DFT results

Compound & Space group & Theory & Colour CIELAB (L*) & Colour CIELAB (a*) & Colour CIELAB (b*) & Colour CIELAB (C*) \\
\hline
Ca2TiIr4Si3 & P-4m2 & DFT-r2SCAN & 75 & 3 & 5 & 6 \\
IrMo$_{2}$B$_{2}$ & P4/mbm & DFT-r2SCAN & 79 & 0.00 & -2 & 2 \\
Ta$_{4}$C$_{3}$ & C2/m & DFT-r2SCAN & 78 & 0.00 & 5 & 5 \\
Au$_{2}$Rh$_{2}$Sr$_{3}$Ge$_{4}$ & Immm & DFT-r2SCAN & 75 & 1 & 6 & 6 \\
Ca3Cu7Ge4 & Imm2 & DFT-r2SCAN & 77 & 1 & 0.00 & 1 \\
Mg3InGa8 & P3m1 & DFT-r2SCAN & 95 & 0.00 & -1 & 1 \\
ScLa$_{2}$Te$_{2}$S$_{2}$ & I4/mmm & r2SCAN+rVV10 & 61 & -1 & -8 & 8 \\
Ba2FeSnO6 & Fm-3m & r2SCAN+U & 31 & 9 & -27 & 28 \\
Sn$_{3}$TeS$_{2}$ & Immm & r2SCAN+rVV10 & 82 & 0.00 & -2 & 2 \\
Cu$_{2}$Ni$_{3}$Ti$_{2}$ & C2/m & DFT-r2SCAN & 80 & -2 & 1 & 2 \\
Bi$_{3}$RhCa & Amm2 & r2SCAN+rVV10 & 80 & 3 & 6 & 7 \\
Ir$_{3}$NbMg$_{2}$ & Cmmm & DFT-r2SCAN & 76 & 1 & -1 & 2 \\